First-principles data

r2SCAN+rVV10 run on LaCrCl2F4 (space group I4/mmm) (remark: doubtful: the cell and its end members may not have kept one structure) finished: energy relative to the composition-weighted average of LaCrF6 and LaCrCl6 in their Fm-3m forms = -17.72 meV per atom